Simulation summary

PBEsol + SOC gives Zr2CSb in #194 an electron-phonon resistivity at 300 K of 23.0 micro-ohm cm.
DFT-PBEsol gives TaTiRu4Rh2 in #123 an electron-phonon resistivity at 300 K of 15.5 micro-ohm cm.
DFT (r2SCAN) predicts that L12 LaPd3 in Pm-3m has an electron-phonon resistivity at 300 K of 7.9 micro-ohm cm.
DFT-PBEsol predicts that Y3CuZn3Si2 in #189 has an electron-phonon resistivity at 300 K of 36.6 micro-ohm cm.
DFT (r2SCAN) predicts that HfMoZn4 in F-43m has an electron-phonon resistivity at 300 K of 43.2 micro-ohm cm.
DFT-PBEsol gives ZrCuSiP in #129 an electron-phonon resistivity at 300 K of 15.5 micro-ohm cm.
DFT (r2SCAN) predicts that La2IrIn8 in #123 has an electron-phonon resistivity at 300 K of 22.0 micro-ohm cm.
DFT-PBEsol gives VMo3N4 in P-6m2 an electron-phonon resistivity at 300 K of 18.2 micro-ohm cm.
DFT-PBEsol gives HfTiNb6 in Cmmm (remark: doubtful) an electron-phonon resistivity at 300 K of 47.8 micro-ohm cm.
DFT-PBEsol gives V3Mo3Sn2 in #155 an electron-phonon resistivity at 300 K of 52.8 micro-ohm cm.
PBEsol + SOC gives BiCu3Se4 in #121 an electron-phonon resistivity at 300 K of 90.0 micro-ohm cm.
DFT-PBEsol gives TiZn5Sb in #123 an electron-phonon resistivity at 300 K of 25.3 micro-ohm cm.
DFT-PBEsol gives Sc4As3S in #65 an electron-phonon resistivity at 300 K of 16.5 micro-ohm cm.
DFT (r2SCAN) predicts that Sm3Rh2 in #148 has an electron-phonon resistivity at 300 K of 170.0 micro-ohm cm.
DFT (r2SCAN) gives NbMoCu2Al4 in #115 an electron-phonon resistivity at 300 K of 50.4 micro-ohm cm.
DFT (r2SCAN) predicts that TiCu2P in I41/amd has an electron-phonon resistivity at 300 K of 39.0 micro-ohm cm.